Cl7 Cs2 Pu2 (Cmmm) was studied in r²SCAN+rVV10, where its conventional cell volume equals 724.9 Å³ and its number of atoms in the cell equals 22.
Within PET-OMat-S (machine-learned potential), Mg8 S5 Se3 (P3m1) is found to have a unit cell volume of 391.9 Å³ and a number of formula units Z of 1.
Al4 Ir6 Ta1 V1 (I4/mmm) was studied in PET-MAD-S 1.6 (machine-learned potential), where its volume of the conventional unit cell (24 atoms) equals 335.9 Å³.
Pd2 Si3 Zr3 (Cmcm) was studied in GGA-PBEsol, where its volume of the unit cell equals 529.4 Å³, its number of formula units Z equals 4 and its volume per atom equals 16.54 Å³.
Within CHGNet 0.3.0 (machine-learned potential), Mo2 O3 S3 (C2/m) (remark: doubtful: it relaxed to a cell whose proportions differ from the given one's by over 8%) is found to have a volume of the unit cell of 331.1 Å³, a number of formula units Z of 2 and a volume per atom of 20.69 Å³.
Ba1 N1 Sn1 (P42/mmc) was studied in MACE-MPA-0 (machine-learned potential), where its cell volume equals 146.8 Å³ and its number of atoms in the cell equals 6.
Within MACE-MPA-0 (machine-learned potential), Al5 Mg1 (P1) (remark: doubtful) is found to have a cell volume V of 104.4 Å³ and a number of atoms in the cell of 6.
Li2 O4 Ti1 Zn1 (I-42m) was studied in r²SCAN+U, where its unit cell volume equals 176.6 Å³ and its number of formula units Z equals 2.
Within GGA-PBEsol, Bi1 Mg1 Rb1 (P4/nmm) is found to have a cell volume of 210.6 Å³ and a number of atoms in the cell of 6.
Within rev-vdW-DF2, elpasolite Cs2NaBiCl6 is found to have a cell volume (Z = 4) of 1272 Å³.
Within r²SCAN, Sc4Si (Fm-3m) is found to have a unit cell volume of 2677 Å³ and a number of formula units Z of 24.
Ge2 Si2 Ti1 Zr1 (F222) was studied in PET-MAD-S 1.6 (machine-learned potential), where its unit cell volume (24 atoms) equals 390.5 Å³ and its volume per atom equals 16.27 Å³.